First-principles data

formula; symmetry; system; method; electron effective mass [electron masses]
tin niobate; R3; -; DFT-r2SCAN; 22.00
F8 Sb2 Zn1; C2/m; -; r2SCAN+rVV10; 1.10
LiTaO3; P4mm; -; DFT-r2SCAN; 0.51
Ga1 K1 Te3; P1; -; r2SCAN+rVV10; 1.80
C5 Ru1 Se5; C2/c; -; DFT-HSE06; 2.70
HgNi2F6; P-31m; -; r2SCAN+U; 0.53
CsNaBr2; P4/nmm; -; optB88-vdW; 0.35
Cs1 Li1 Rb1 Sb1; P2_1/m; -; DFT-HSE06; 0.20
Cs1 Li1 Np1 Se3; Cmcm; -; r2SCAN+rVV10; 4.10
C5FeO5; C2/c; -; rVV10; 4.64
Bi1 Sb1 Se3; C2/m; -; SCAN; 0.20
tetrapotassium divanadate; C2/m; -; DFT-r2SCAN; 5.20
BaAu2SiTe3Se; Cm; -; DFT-PBEsol; 0.08
Cl6 Cs2 In1 Ti1; Immm; -; r2SCAN+U+rVV10; 7.60
Al1 Na1 Sn1 Te4; I-4; -; DFT-r2SCAN; 0.52
Re1 Se1 Te1; P-1; 2D slab, number of layers: 2; r2SCAN+D3(BJ); 1.58